Computed values

Q: What does DFT-r2SCAN give for Ga3BN4 in P-43m?
A: The unit-cell volume (8 atoms) is 78.66 Å³.

Q: What does DFT-r2SCAN give for trigonal PdAu2 in P-3m1?
A: The unit cell volume (Z = 1) is 49.89 Å³.

Task: estimate the DFT (LDA) result for cubic KNa2Sb in Fm-3m.
Answer: unit-cell volume (Z = 4) 424.4 Å³

Task: estimate the MACE-MPA-0 (machine-learned potential) result for ScInGe2O7 in C2.
Answer: volume of the conventional unit cell 289.8 Å³ and number of atoms in the cell 22

Task: estimate the PBE0 result for rhombohedral SrSiF6 in R-3.
Answer: volume of the unit cell (hexagonal axes, 24 atoms) 391.4 Å³ and volume per atom 16.31 Å³

Task: estimate the DFT-r2SCAN result for tetragonal WMoNi2 in P4/mmm.
Answer: cell volume (4 atoms) 52.21 Å³ and volume per atom 13.05 Å³

Q: What does SevenNet-0 (machine-learned potential) give for tetragonal LaLuCu2O2S2 in P4mm?
A: The unit-cell volume is 126.6 Å³, the number of formula units Z is 1 and the volume per atom is 15.82 Å³.

Q: What does DFT-r2SCAN give for monoclinic RaBi2O6 in C2/m?
A: The cell volume (Z = 2) is 328.5 Å³.

Q: What does SevenNet-l3i5 (machine-learned potential) give for trigonal Na2BeGeP2 in P3m1?
A: The conventional cell volume (Z = 1) is 117.9 Å³.

Q: What does PET-OMAD-S (machine-learned potential) give for SrCP2 in R-3m?
A: The unit cell volume (hexagonal axes, Z = 3) is 357.2 Å³.

Q: What does DFT-PBEsol give for rhombohedral V4W in R-3m?
A: The unit-cell volume (hexagonal axes) is 202.5 Å³, the number of formula units Z is 3 and the volume per atom is 13.50 Å³.

Task: estimate the r2SCAN+rVV10 result for tetragonal Sc5TlGa2 in I4/mcm.
Answer: cell volume (Z = 4) 690.9 Å³

Task: estimate the PBE0 result for post-perovskite MgGeO3 in Cmcm.
Answer: volume of the unit cell 181.2 Å³ and number of formula units Z 4

Q: What does r2SCAN+rVV10 give for tetragonal Cs2RbH3 in I4/mmm?
A: The unit cell volume is 354.4 Å³ and the number of atoms in the cell is 12.

Task: estimate the DFT-r2SCAN result for Ir4Fe in R-3m.
Answer: unit cell volume (hexagonal axes) 208.0 Å³ and number of atoms in the cell 15

Task: estimate the DFT-PBEsol result for monoclinic Zn3Hg2Se2Te3 in Cm.
Answer: conventional cell volume 563.7 Å³ and number of formula units Z 2

Q: What does DFT-r2SCAN give for La2Nb3C5 in Pmmn?
A: The volume of the conventional unit cell is 305.6 Å³ and the number of atoms in the cell is 20.

Task: estimate the r2SCAN+rVV10 result for monoclinic Sr3Ir2O9 in C2.
Answer: volume of the conventional unit cell 350.3 Å³, number of formula units Z 2 and volume per atom 12.51 Å³

Task: estimate the DFT-PBEsol result for rhombohedral Rh4P4SeS3 in R3.
Answer: volume of the conventional unit cell (hexagonal axes) 547.4 Å³ and number of atoms in the cell 36

Task: estimate the SCAN result for trigonal Nb4RuRhAl6 in P-3m1.
Answer: unit cell volume 183.1 Å³ and number of atoms in the cell 12

Q: What does SevenNet-l3i5 (machine-learned potential) give for tetragonal NbMo2CrN2 in P4mm (remark: doubtful: it relaxed to a cell whose proportions differ from the given one's by over 8%)?
A: The cell volume V is 72.06 Å³, the number of atoms in the cell is 6 and the volume per atom is 12.01 Å³.

Task: estimate the DFT-r2SCAN result for CaLu2ZrN4 in Fmm2.
Answer: conventional cell volume (Z = 4) 425.9 Å³

Task: estimate the revPBE result for cubic double perovskite Ba2ZnWO6.
Answer: unit-cell volume 562.1 Å³ and number of formula units Z 4

Task: estimate the r2SCAN+D3(BJ) result for orthorhombic GaSe3 in Cmcm.
Answer: unit cell volume 368.5 Å³ and number of atoms in the cell 16